SrMgNi(PO4)2 (space group No. 2), absolute temperature 600 K
functional: r2SCAN+U
phononic part of the thermal conductivity: 1.7 W/mK
κ_lat without phonon-isotope scattering: 1.7 W/mK
lattice thermal conductivity of a polycrystal with 100 nm grains: 1.5 W/mK
phonon thermal diffusivity: 0.54 mm²/s
isochoric heat capacity per unit volume: 3.10 MJ/(m³ K)
heat-capacity-weighted anharmonic phonon linewidth as a percentage of frequency: 5.9

AgSb5O13 (space group Cmcm), at 300 K
functional: r²SCAN
κL,a: 4.1 W/mK
b-axis lattice thermal conductivity: 3.0 W/mK
c-axis lattice thermal conductivity: 2.2 W/mK

LaY3S6 (space group No. 11), absolute temperature 300 K
functional: r²SCAN
κL,a: 2.5 W/mK
b-axis lattice thermal conductivity: 4.5 W/mK
c-axis lattice thermal conductivity: 3.2 W/mK

ScHfTaO6 (space group P42nm), at 300 K
functional: r²SCAN
phononic part of the thermal conductivity: 10 W/mK
κ_lat without phonon-isotope scattering: 10 W/mK
lattice thermal conductivity of a polycrystal with 100 nm grains: 6.2 W/mK
phonon thermal diffusivity: 3.8 mm²/s
isochoric heat capacity per unit volume: 2.61 MJ/(m³ K)
heat-capacity-weighted anharmonic phonon linewidth as a percentage of frequency: 2.0

MnGa2MoO6 (space group C2/c), at 600 K
functional: r2SCAN+U
phononic part of the thermal conductivity: 5.1 W/mK
κ_lat without phonon-isotope scattering: 5.2 W/mK
lattice thermal conductivity of a polycrystal with 100 nm grains: 3.6 W/mK
phonon thermal diffusivity: 1.6 mm²/s
isochoric heat capacity per unit volume: 3.26 MJ/(m³ K)
heat-capacity-weighted anharmonic phonon linewidth as a percentage of frequency: 3.4

Y6RhO12 (space group No. 148), absolute temperature 600 K
functional: r²SCAN
phononic part of the thermal conductivity: 2.3 W/mK
κ_lat without phonon-isotope scattering: 2.3 W/mK
lattice thermal conductivity of a polycrystal with 100 nm grains: 2.0 W/mK
phonon thermal diffusivity: 0.81 mm²/s
isochoric heat capacity per unit volume: 2.90 MJ/(m³ K)
heat-capacity-weighted anharmonic phonon linewidth as a percentage of frequency: 5.6

SrPbGeO4 (space group No. 19), absolute temperature 300 K
functional: r²SCAN
phononic part of the thermal conductivity: 1.5 W/mK
κ_lat without phonon-isotope scattering: 1.5 W/mK
lattice thermal conductivity of a polycrystal with 100 nm grains: 1.2 W/mK
phonon thermal diffusivity: 0.71 mm²/s
isochoric heat capacity per unit volume: 2.14 MJ/(m³ K)
heat-capacity-weighted anharmonic phonon linewidth as a percentage of frequency: 3.3

Ba2ZnRhO6 (space group No. 225), absolute temperature 300 K
functional: r²SCAN
phononic part of the thermal conductivity: 4.0 W/mK
κ_lat without phonon-isotope scattering: 4.1 W/mK
lattice thermal conductivity of a polycrystal with 100 nm grains: 3.2 W/mK
phonon thermal diffusivity: 1.5 mm²/s
isochoric heat capacity per unit volume: 2.65 MJ/(m³ K)
heat-capacity-weighted anharmonic phonon linewidth as a percentage of frequency: 2.8

rhodium(III) bromide (RhBr3) (space group No. 12), absolute temperature 300 K
functional: r2SCAN+rVV10
κL,a: 7.5 W/mK
b-axis lattice thermal conductivity: 7.3 W/mK
c-axis lattice thermal conductivity: 1.8 W/mK

inverse spinel copper(II) gallate (space group No. 74), absolute temperature 600 K
functional: r²SCAN
κL,a: 12 W/mK
b-axis lattice thermal conductivity: 12 W/mK
c-axis lattice thermal conductivity: 7.3 W/mK

YMoN3 (space group Ama2), at 600 K
functional: r²SCAN
κL,a: 4.4 W/mK
b-axis lattice thermal conductivity: 2.3 W/mK
c-axis lattice thermal conductivity: 2.1 W/mK

chalcopyrite silver aluminum selenide, absolute temperature 300 K
functional: r²SCAN
phononic part of the thermal conductivity: 0.85 W/mK
κ_lat without phonon-isotope scattering: 0.85 W/mK
lattice thermal conductivity of a polycrystal with 100 nm grains: 0.67 W/mK
phonon thermal diffusivity: 0.54 mm²/s
isochoric heat capacity per unit volume: 1.56 MJ/(m³ K)
heat-capacity-weighted anharmonic phonon linewidth as a percentage of frequency: 4.4

Na5Gd4Si4O16F (space group No. 82), absolute temperature 300 K
functional: r²SCAN
phononic part of the thermal conductivity: 1.4 W/mK
κ_lat without phonon-isotope scattering: 1.4 W/mK
lattice thermal conductivity of a polycrystal with 100 nm grains: 1.2 W/mK
phonon thermal diffusivity: 0.54 mm²/s
isochoric heat capacity per unit volume: 2.50 MJ/(m³ K)
heat-capacity-weighted anharmonic phonon linewidth as a percentage of frequency: 4.2

NiPtHfO6 (space group No. 102), absolute temperature 600 K
functional: r2SCAN+U
κL,a: 3.3 W/mK
b-axis lattice thermal conductivity: 3.3 W/mK
c-axis lattice thermal conductivity: 3.0 W/mK

GaZrSbO6 (space group No. 102), absolute temperature 300 K
functional: r²SCAN
phononic part of the thermal conductivity: 11 W/mK
κ_lat without phonon-isotope scattering: 11 W/mK
lattice thermal conductivity of a polycrystal with 100 nm grains: 6.8 W/mK
phonon thermal diffusivity: 3.9 mm²/s
isochoric heat capacity per unit volume: 2.69 MJ/(m³ K)
heat-capacity-weighted anharmonic phonon linewidth as a percentage of frequency: 1.8

indium oxychloride (InOCl) (space group No. 59), absolute temperature 300 K
functional: r2SCAN+rVV10
κL,a: 12 W/mK
b-axis lattice thermal conductivity: 10 W/mK
c-axis lattice thermal conductivity: 0.96 W/mK